[r²SCAN+rVV10 shifted to the HSE06 gap] TiP2H8Br6 [P-3m1]: index of refraction at 589 nm for light polarized perpendicular to the c-axis = 2.25, RI at 589 nm (along c) = 2.23
[r²SCAN+U shifted to the HSE06 gap] VAsO2Br [P21/m]: refractive index at 589 nm nearly normal to the bc plane = 2.08, 589 nm refractive index for polarization 8° off the c-axis = 2.16, refractive index n_b at 589 nm = 2.19
[r²SCAN+rVV10 shifted to the HSE06 gap] AgAsSe3F6 [C2/m]: refractive index at 589 nm for light polarized nearly perpendicular to the ab plane = 2.02, refractive index n_b at 589 nm = 2.10, index of refraction at 7° to the a-axis for a wavelength of 589 nm = 2.23
[r²SCAN+rVV10 shifted to the HSE06 gap] RbBi2Br7 [P-1]: index of refraction at 20° to the a-axis for a wavelength of 589 nm = 2.26, 589 nm refractive index for polarization 22° off the c-axis = 2.28, refractive index at 589 nm in a direction 29° from the b axis = 2.30
[r²SCAN+rVV10 shifted to the HSE06 gap] BiAcOSe2 [P4/nmm]: index of refraction at 589 nm for light polarized perpendicular to the c-axis = 4.32, RI at 589 nm (along c) = 3.28
[r²SCAN+rVV10 shifted to the HSE06 gap] Cs3B3Se10 [P-1]: index of refraction at 10° to the a-axis for a wavelength of 589 nm = 2.18, 589 nm refractive index for polarization 26° off the c-axis = 2.21, refractive index at 589 nm in a direction 42° from the b axis = 2.70
[r²SCAN+rVV10 shifted to the HSE06 gap] SnHgAg2SeS3 [Cm]: refractive index n_b at 589 nm = 2.81, refractive index along the a axis at 589 nm = 2.88, n(589 nm, E ⊥ ab) = 3.02
[r²SCAN shifted to the HSE06 gap] In2Ba3O5Cl2 [I4/mmm]: index of refraction at 589 nm for light polarized perpendicular to the c-axis = 1.97, RI at 589 nm (along c) = 1.94
[r²SCAN+rVV10 shifted to the HSE06 gap] CsLi2Sb [Pmmn]: refractive index along the a axis at 589 nm = 2.85, refractive index n_b at 589 nm = 3.23, RI at 589 nm (along c) = 3.06
[r²SCAN shifted to the HSE06 gap] Ba5Si2N6 [P212121]: refractive index along the a axis at 589 nm = 2.55, refractive index n_b at 589 nm = 2.49, RI at 589 nm (along c) = 2.60
[r²SCAN shifted to the HSE06 gap with spin–orbit coupling] BiInPd2Hf2 [I-42d]: index of refraction at 589 nm for light polarized perpendicular to the c-axis = 4.80, RI at 589 nm (along c) = 5.01
[r²SCAN shifted to the HSE06 gap] TiAg4S5 [I4]: index of refraction at 589 nm for light polarized perpendicular to the c-axis = 2.99, RI at 589 nm (along c) = 3.74
[r²SCAN shifted to the HSE06 gap] Na2LiInP2 [Ibam]: refractive index along the a axis at 589 nm = 3.15, refractive index n_b at 589 nm = 3.11, RI at 589 nm (along c) = 3.40
[r²SCAN+rVV10 shifted to the HSE06 gap] AlAgBr3Cl [P1]: 589 nm refractive index for polarization 40° off the c-axis = 1.81, refractive index at 589 nm in a direction 24° from the b axis = 1.83, index of refraction at 34° to the a-axis for a wavelength of 589 nm = 1.85
[r²SCAN+rVV10 shifted to the HSE06 gap] C4H2Cl2N2S [P21/c]: index of refraction at 31° to the a-axis for a wavelength of 589 nm = 1.62, refractive index n_b at 589 nm = 2.08, 589 nm refractive index for polarization 40° off the c-axis = 2.66
[r²SCAN+rVV10 shifted to the HSE06 gap] TcLa7Br12 [R-3]: index of refraction at 589 nm for light polarized perpendicular to the c-axis = 2.53, RI at 589 nm (along c) = 2.32
[r²SCAN shifted to the HSE06 gap] ZnSeO4 [Pnma]: refractive index along the a axis at 589 nm = 1.81, refractive index n_b at 589 nm = 1.84, RI at 589 nm (along c) = 1.82
[r²SCAN+rVV10 shifted to the HSE06 gap] Cu2WTe4 [I-42m]: index of refraction at 589 nm for light polarized perpendicular to the c-axis = 4.90, RI at 589 nm (along c) = 5.15
[r²SCAN shifted to the HSE06 gap] TiHf3O8 [I-42m]: index of refraction at 589 nm for light polarized perpendicular to the c-axis = 2.22, RI at 589 nm (along c) = 2.11
[r²SCAN shifted to the HSE06 gap] Tl2SrSe2O8 [R-3m]: index of refraction at 589 nm for light polarized perpendicular to the c-axis = 1.92, RI at 589 nm (along c) = 1.95
[r²SCAN shifted to the HSE06 gap] ZnLi2GeO4 [Pmn21]: refractive index along the a axis at 589 nm = 1.76, refractive index n_b at 589 nm = 1.74, RI at 589 nm (along c) = 1.75
[r²SCAN+U shifted to the HSE06 gap] FeMgGe2O6 [C2/c]: 589 nm refractive index for polarization 37° off the c-axis = 1.88, refractive index n_b at 589 nm = 1.90, index of refraction at 47° to the a-axis for a wavelength of 589 nm = 1.92
[r²SCAN shifted to the HSE06 gap] UBaSi2O8 [Cmcm]: refractive index along the a axis at 589 nm = 1.72, refractive index n_b at 589 nm = 1.81, RI at 589 nm (along c) = 1.72
[r²SCAN+rVV10 shifted to the HSE06 gap] K2BaSbH [P4/mmm]: index of refraction at 589 nm for light polarized perpendicular to the c-axis = 3.05, RI at 589 nm (along c) = 2.73